Within r²SCAN, rhombohedral Cs₂Sn₂O₃ (R3̄m) (temperature: 300, carriers: holes, doping: 19) is found to have a holes' deformation potential of 0.9 eV, an electronic permittivity, as AMSET was given it of 4.4, a static permittivity, as AMSET was given it of 9.4, a polar phonon's effective energy of 25 meV and a longitudinal modulus, as AMSET was given it of 52 GPa.

Within strained cells' levels (r2SCAN, without spin-orbit coupling), monoclinic PdPt₂S₆ (P2₁/c) (temperature: 300, bands: hse06, carriers: holes, doping: 19) is found to have a holes' deformation potential of 1.2 eV.